DFT results

crystal  symmetry  case  functional  remark  result
Hf2NbSe2Te4  P3m1  +4.5% biaxial strain in the (0001) plane  LDA+SOC  -  density of states N(E) averaged over approximately E_F ± 0.2 eV 0.457 states/eV per atom
Bi2N  I41/amd  -  DFT-PBEsol  -  density of states N(E) averaged over approximately E_F ± 0.2 eV 0.360 states/eV per atom
Heusler LiIrGa2  -  -  r2SCAN+rVV10  -  density of states N(E) averaged over approximately E_F ± 0.2 eV 0.352 states/eV per atom; average v_F 8.747 10⁵ m/s
niggliite (PtSn)  -  -  DFT-PBEsol  -  density of states N(E) averaged over approximately E_F ± 0.2 eV 0.366 states/eV per atom; average v_F 9.674 10⁵ m/s
BeHgCuSe3  Imm2  -  BEEF-vdW  -  density of states N(E) averaged over approximately E_F ± 0.2 eV 0.383 states/eV per atom
trigonal LaZrPd2Ge2  P-3m1, #164  -  DFT-r2SCAN  -  density of states N(E) averaged over approximately E_F ± 0.2 eV 0.461 states/eV per atom
BaPdSn  P213  (001) surface, 10.6 Å film  MS-PBEl  -  density of states N(E) averaged over approximately E_F ± 0.2 eV 0.597 states/eV per atom
tetragonal CrRuFe2  P4/mmm, #123  +2.4% uniaxial deformation along [110]  DFT (LDA)  doubtful  density of states N(E) averaged over approximately E_F ± 0.2 eV 1.261 states/eV per atom; average v_F 3.320 10⁵ m/s; spin polarisation in the vicinity of the Fermi level -28.36 %; largest local magnetic moment (spin contribution) 1.043 Bohr magnetons
MnRuCoGa  F-43m  -  DFT-HSE06  -  density of states N(E) averaged over approximately E_F ± 0.2 eV 0.415 states/eV per atom; spin polarisation in the vicinity of the Fermi level -71.98 %; largest local magnetic moment (spin contribution) 3.776 Bohr magnetons
Ca5Pt2  C2/c  (001) surface, 3.7 Å film  DFT-PBEsol  -  density of states N(E) averaged over approximately E_F ± 0.2 eV 0.492 states/eV per atom
orthorhombic SrAgZn  Imm2, #44  -  DFT-r2SCAN  -  density of states N(E) averaged over approximately E_F ± 0.2 eV 0.583 states/eV per atom; Drude plasma energy ħω_p averaged over directions 4.252 eV; (ρλ)_avg over directions 17.44 10⁻¹⁶ Ω m²
tetragonal PtPd3Ni4  I4/mmm, #139  -  DFT-r2SCAN  -  density of states N(E) averaged over approximately E_F ± 0.2 eV 1.195 states/eV per atom; spin polarisation in the vicinity of the Fermi level -75.96 %; largest local magnetic moment (spin contribution) 0.948 Bohr magnetons
tetragonal Hf3MnIr2  P4/mmm, #123  (110) face, slab thickness = 4.6 Å  HSE03  doubtful  density of states N(E) averaged over approximately E_F ± 0.2 eV 0.717 states/eV per atom; spin polarisation in the vicinity of the Fermi level -12.59 %
tetragonal Sc5GeTe4  I4/m, #87  (100) face, slab thickness = 9.1 Å  DFT-PBEsol  -  density of states N(E) averaged over approximately E_F ± 0.2 eV 0.631 states/eV per atom
Ru7Rh2  P-31m  -  AM05  -  density of states N(E) averaged over approximately E_F ± 0.2 eV 0.979 states/eV per atom
tetragonal Hf2ZnAl  P4/mmm, #123  -  SOGGA  -  density of states N(E) averaged over approximately E_F ± 0.2 eV 0.785 states/eV per atom; average v_F 3.699 10⁵ m/s; total-energy difference E − E_Pmmm -6.83 meV/atom